First-principles data

According to MACE-MPA-0 (machine-learned potential), cubic YTh3 (Pm-3m, No. 221) has a cell volume V (Z = 1) of 129.3 Å³. According to GGA-PBEsol, ZnGa2S4 (P1) has a cell volume V of 287.9 Å³ and a number of atoms in the cell of 14. According to r²SCAN+U, monoclinic CuCoF6 (C2, No. 5) has a cell volume V of 173.0 Å³ and a number of formula units Z of 2. According to r²SCAN, rhombohedral strontium orthovanadate (R-3m, No. 166) has a cell volume V (hexagonal axes) of 548.3 Å³ and a number of atoms in the cell of 39.